BaEr2NiO5 (Immm) was studied in r2SCAN+U, where its volume of the unit cell equals 240.5 Å³, its number of atoms in the cell equals 18 and its volume per atom equals 13.36 Å³. LiPSe4Zn (I-4) was studied in r2SCAN+rVV10, where its volume of the unit cell equals 340.1 Å³ and its number of formula units Z equals 2. Bi16GaO56Sn15 (P-1) was studied in DFT-r2SCAN, where its volume of the unit cell (88 atoms) equals 1210 Å³. INaSnTe (P4/nmm) was studied in r2SCAN+rVV10, where its volume of the unit cell (16 atoms) equals 520.6 Å³.